First-principles data

We ran BLYP on HgTl2SnI4 (mercury thallium tin iodide) (C2/m) (remark: doubtful: it relaxed to a cell whose proportions differ from the given one's by over 8%) and found that its orientationally averaged effective hole mass (harmonic average) is 1.347 m0.